DFT results

Crystal	Symmetry	Functional	Result
NiCu2GeP4	P21	r²SCAN+rVV10	unit cell volume 1252 Å³; number of formula units Z 10; volume per atom 15.65 Å³
Hf3FeAl4	P4/mmm	HSE06 hybrid DFT	unit cell volume (Z = 1) 134.2 Å³
monoclinic sodium orthothioborate (Na3BS3)	#15	r²SCAN+rVV10	unit-cell volume 559.4 Å³; number of formula units Z 4
monoclinic ZrHf4N4	#12	r2SCAN meta-GGA	unit cell volume (Z = 2) 233.3 Å³